First-principles data

non-crystalline Si–C (62 at.% Si and 38 at.% C, ρ = 2.430 g/cm³) | r²SCAN+rVV10 (remark: a learned potential made the glass) | Cahill-Pohl minimum thermal conductivity at 300 K: 1.3 W/(m K) | Cahill-Pohl minimum thermal conductivity at high temperature: 1.8 W/(m K) | longitudinal speed of sound: 8.65 km/s | transverse speed of sound: 5.50 km/s